Simulation summary

r2SCAN meta-GGA predicts that the Pt-In-Al compound Pt2InAl2 in P63/mmc has a cell volume V (Z = 2) of 184.3 Å³ and a volume per atom of 18.43 Å³.

DFT-LDA predicts that MgSiO3 in R32 has a conventional cell volume (hexagonal axes) of 254.9 Å³ and a number of formula units Z of 6.

PET-MAD-S 1.6+D3(BJ) (machine-learned potential) gives In2TeSe in P2/m a cell volume of 259.9 Å³ and a number of atoms in the cell of 8.

r2SCAN meta-GGA predicts that β-Ge3N4 has a unit-cell volume of 172.6 Å³ and a number of formula units Z of 2.

TM gives PbNbNO2 in I4cm a unit cell volume (Z = 4) of 273.8 Å³ and a volume per atom of 13.69 Å³.

r2SCAN meta-GGA gives strontium gallium oxide (SrGa4O7) in C2/c a cell volume V (Z = 4) of 683.0 Å³.

r2SCAN meta-GGA predicts that Ga7NP3As3 in R3m has a volume of the unit cell (hexagonal axes, Z = 3) of 840.9 Å³ and a volume per atom of 20.02 Å³.

HSE06 hybrid DFT gives Ba2CdAsP in Ima2 a unit cell volume of 634.0 Å³, a number of formula units Z of 4 and a volume per atom of 31.70 Å³.

DFT (PBEsol) gives the Pd-Au-Al compound PdAu3Al in C2/m a cell volume of 319.8 Å³ and a number of atoms in the cell of 20.

r2SCAN meta-GGA gives the Hf-Mn-Ir compound Hf3MnIr2 in Cmmm a volume of the conventional unit cell (12 atoms) of 201.2 Å³ and a volume per atom of 16.77 Å³.

EAM (force field) predicts that CoAgCuAl in I-4m2 has a cell volume (Z = 2) of 115.5 Å³ and a volume per atom of 14.44 Å³.

MACE-MPA-0 (machine-learned potential) predicts that the Y-Co-Ga compound Y4Co4Ga in C2/m has a unit-cell volume of 346.7 Å³, a number of atoms in the cell of 18 and a volume per atom of 19.26 Å³.

DFT (PBE) gives thulium scandium sulfide (TmScS3) in Pnma a cell volume V of 420.2 Å³ and a number of formula units Z of 4.

r2SCAN+U gives Li4SrCu3F12 in Im-3 a unit cell volume (40 atoms) of 406.0 Å³ and a volume per atom of 10.15 Å³.

PET-OMat-S (machine-learned potential) gives Ta2VC2 in R-3m a cell volume (hexagonal axes) of 180.5 Å³ and a number of formula units Z of 3.

mBEEF gives BeCN2 in I-42d a unit cell volume (Z = 8) of 305.6 Å³ and a volume per atom of 9.549 Å³.

DFT (PBE) predicts that yttrium cobalt germanide (YCo3Ge2) in P6/mmm has a conventional cell volume (Z = 1) of 88.02 Å³ and a volume per atom of 14.67 Å³.

r2SCAN meta-GGA gives TiO2 in Imma a cell volume (Z = 4) of 200.9 Å³ and a volume per atom of 16.74 Å³.

r2SCAN meta-GGA gives Nb2Mo4GaSb in Pmmm a unit cell volume of 131.2 Å³ and a number of formula units Z of 1.

r2SCAN meta-GGA predicts that gold aluminum sulfide (AuAl5S8) in F-43m has a unit-cell volume (56 atoms) of 1030 Å³.

DFT (PBEsol) gives lanthanum manganese silicide (LaMn2Si2) in I4/mmm a unit cell volume (10 atoms) of 164.7 Å³.

DFT (PBEsol) gives palladium lead antimonide (Pd5PbSb) in P4/mmm a unit cell volume (Z = 1) of 121.9 Å³.

HSE06 hybrid DFT gives Cd7S4TeSe2 in Cm a cell volume V (28 atoms) of 775.9 Å³ and a volume per atom of 27.71 Å³.

DFT (PBEsol) predicts that Mn5Ir in P-62m has a volume of the unit cell of 65.83 Å³, a number of atoms in the cell of 6 and a volume per atom of 10.97 Å³.

r2SCAN meta-GGA predicts that the Hf-Sc-Ru compound HfScRu in Pmmm has a cell volume (12 atoms) of 224.8 Å³ and a volume per atom of 18.73 Å³.

DFT (PBEsol) predicts that CuPt-ordered InGaAs2 in R3m has a volume of the conventional unit cell (hexagonal axes) of 306.3 Å³ and a number of formula units Z of 3.

PET-OMat-S+D3(BJ) (machine-learned potential) gives ordered Hg0.25Zn0.75S0.75Se0.25 in R3m a unit cell volume (hexagonal axes, 24 atoms) of 521.3 Å³ and a volume per atom of 21.72 Å³.

DFT (PBEsol) predicts that potassium oxide (K2O) in P42/mnm has a conventional cell volume of 149.9 Å³, a number of formula units Z of 2 and a volume per atom of 24.99 Å³.

DFT (PBEsol) predicts that lanthanum iron oxide (LaFeO3) in Imma has a cell volume (Z = 4) of 223.5 Å³ and a volume per atom of 11.17 Å³.

DFT (PBEsol) gives barium cerium tungsten sulfide (Ba2CeWS6) in P4/mmm a conventional cell volume (Z = 1) of 248.8 Å³.

rev-vdW-DF2 gives ordered VZrSe3.5Te0.5 in Pm a conventional cell volume of 275.7 Å³ and a number of atoms in the cell of 12.

r2SCAN+rVV10 gives KSbTe2 in Fd-3m a unit cell volume of 2227 Å³ and a number of atoms in the cell of 64.